Computed values

formula  symmetry  case  functional  (−2/−3) level relative to the valence band maximum [eV]  (−2/−3) level's depth below the conduction band minimum [eV]
GaAlO$_{3}$  R32  missing Al atom (V$_\text{Al}$)  HSE  2.02  4.01